Simulation summary

PBEsol gives LaB8 (space group P6/mmm) a volume of the conventional unit cell (Z = 1) of 135.5 Å³.
r2SCAN predicts that MgHgTe2 (space group C2/m) has a conventional cell volume of 253.5 Å³, a number of formula units Z of 2 and a volume per atom of 31.69 Å³.
PBE predicts that PbFCl (space group P63/mmc) has a conventional cell volume of 131.7 Å³, a number of formula units Z of 2 and a volume per atom of 21.94 Å³.
r2SCAN predicts that Y5CuPb3 (space group P63/mcm) has a cell volume (Z = 2) of 487.8 Å³.
r2SCAN gives NbIrAl2 (space group I-4m2) a unit cell volume (8 atoms) of 122.8 Å³.
r2SCAN gives AlB2As3 (space group P63mc) a unit cell volume of 199.3 Å³ and a number of atoms in the cell of 12.
r²SCAN+rVV10 predicts that RhVS3 (space group Pnma) has a volume of the unit cell of 332.2 Å³ and a number of formula units Z of 4.
optB86b-vdW gives HfCoCuAl (space group Pmm2) a unit cell volume of 57.61 Å³ and a number of formula units Z of 1.
r2SCAN predicts that NaW2O6 (space group Fm-3m) has a conventional cell volume (Z = 4) of 450.4 Å³ and a volume per atom of 12.51 Å³.
PET-OMat-S (machine-learned potential) gives MoRuCoAl (space group Pmmm) a unit cell volume (4 atoms) of 54.57 Å³ and a volume per atom of 13.64 Å³.
PBEsol gives rock-salt MgS (space group Fm-3m) a conventional cell volume (Z = 4) of 141.9 Å³ and a volume per atom of 17.74 Å³.
LDA gives XeF2 (space group I4/mmm) a volume of the conventional unit cell of 111.3 Å³ and a number of formula units Z of 2.